Simulation summary

crystal	symmetry	functional	result
TaTiTe4	P2/m	r²SCAN+rVV10	hull distance 24 meV per atom; cohesion energy 4.48 eV per atom; total density of states (TDOS) at E_F 0.53 per eV per atom; unrenormalized Sommerfeld coefficient γ_0 7.50 mJ/(mol K²); density 7.30 g/cm^3; formation energy per atom including spin-orbit coupling -0.601 eV per atom
Al5Mn2Zr	I4/mmm	r²SCAN	hull distance 0.0 meV per atom; cohesion energy 4.19 eV per atom; total density of states (TDOS) at E_F 0.32 per eV per atom; unrenormalized Sommerfeld coefficient γ_0 6.00 mJ/(mol K²); density 4.55 g/cm^3
Sn2In2Mg5	C2/m	r²SCAN	hull distance 114 meV per atom; cohesion energy 2.30 eV per atom; total density of states (TDOS) at E_F 0.36 per eV per atom; unrenormalized Sommerfeld coefficient γ_0 7.65 mJ/(mol K²); density 4.51 g/cm^3; formation energy per atom including spin-orbit coupling -0.096 eV per atom
Pt2NiMg8	Immm	r²SCAN	hull distance 64 meV per atom; cohesion energy 3.12 eV per atom; total density of states (TDOS) at E_F 0.32 per eV per atom; unrenormalized Sommerfeld coefficient γ_0 8.2 mJ/(mol K²); density 5.43 g/cm^3; formation energy per atom including spin-orbit coupling -0.407 eV per atom